Calculations on Ir₅Ga₆ in Immm with DFT (r2SCAN) yield an absorption cross section per particle volume (C_abs/V) for a small sphere immersed in water, 400 to 700 nm of 16 μm²/μm³ and an absorption cross section per particle volume (C_abs/V) for a small sphere immersed in water, 700 to 1350 nm of 5.9 μm²/μm³. With DFT (r2SCAN), we obtain for Zr2V4Zn3N3 in C2/c a plasma energy of 2.02 eV, a root-mean-square Fermi velocity of 2.07 ×10⁵ m/s, an interconnect figure of merit ρλ of 26.8 ×10⁻¹⁶ Ω m², a minimum unscreened plasma frequency of 1.83 eV, a ħω_p (max) of 2.16 eV and a resistivity scaling figure of merit ρλ for the best axis of 23.4 ×10⁻¹⁶ Ω m². Calculations on Mg₂Hg in Pnma with DFT (r2SCAN) yield a computed E_g^SOC of 0.00 eV. Experimentally, Mg2Hg (phase not stated) has a band gap of 0 eV (a metal, no gap). Calculations on KLi₂PS₄ in I-42m with DFT (r2SCAN) (remark: without LO-TO splitting) yield an ω_max(Γ) of 540 1/cm. With DFT (r2SCAN), we obtain for Al2HfO5 in Cmcm a hole eff. mass (c direction) of 0.75 m0, a b-axis hole mass m_h,b of 1.6 m0 and a m_h* (∥ a) of 3.7 m0. With vdW-DF2, we obtain for the Ga_{B} defect in Hf₂Ru₆B in Fm-3m (1 of 4 replaced) an energy of substitution of 2.72 eV. Calculations on YMg5Ag6 in P2/m with DFT (r2SCAN) yield a lightness in the CIE L*a*b* color space of 90, an a* value of -1, a b* value of 3 and a CIELAB chroma C* of 3. Calculations on ordered MgGe₀.₅Si₀.₅N₂ in Pmn2₁ with r2SCAN's bands fitted to HSE06's (with spin-orbit coupling) yield a bandgap of the input band structure (HSE06 with SOC) of 3.96 eV. With r2SCAN+rVV10, we obtain for LaAgTeSe in P2₁/c a Pugh's ratio B/G of 2.27, a longitudinal acoustic velocity of 3.58 km/s, a shear sound velocity of 1.89 km/s, a mean acoustic wave velocity of 2.11 km/s, a T_Debye of 211 K and a minimum lattice thermal conductivity of 0.46 W m⁻¹ K⁻¹. Calculations on the 2D heterostructure Mo₀.₇₅W₀.₂₅S₂/GaSe with HSE06 with r2SCAN's spin-orbit shift yield a computed band gap E_g of GaSe of 2.983 eV and a computed band gap E_g of Mo₀.₇₅W₀.₂₅S₂ of 2.064 eV. With HSE06 + SOC, we obtain for electrons in half-Heusler ScPtBi a thermopower at 300 K for a doping level of 1e+18 cm⁻³ of -18 μV/K, a thermopower at 300 K for a doping level of 1e+19 cm⁻³ of -106 μV/K and a thermopower at 300 K for a doping level of 1e+20 cm⁻³ of -54 μV/K. With r2SCAN with HSE06 band edges, we obtain for Pt vacancy in CdPtGeO5 in C2/c (in equilibrium with the phases into which the crystal would decompose) (remark: further charges may be stable) a defect formation energy of the -2 charge state for E_F at the valence band edge of 5.01 eV and a defect formation energy of the -4 charge state for E_F at the valence band edge of 7.65 eV.